Simulation summary

DFT-HSE06 run on polar corundum GaFeO3 finished: net magnetic moment = 0.00 μB/formula unit
r²SCAN+U run on Cu2GeO4 [P4/nmm] finished: net magnetic moment = 0.00 μB/formula unit